Calculated properties

crystal, symmetry, functional, complexity factor of the electrons in HSE06, "electron mass in HSE06, in the lightest direction [mₑ]", "electron mass in HSE06, in the heaviest direction [mₑ]", "least vertical distance from the electrons' band to the next, near its edge, in HSE06 [eV]", assured complexity factor of the electrons in HSE06, assured density-of-states mass of the electrons in HSE06 [mₑ]
GaAlSi2As2, "P6_3mc, No. 186", HSE06, 14.3, 0.28, 0.92, 0.00, 14.3, 2.15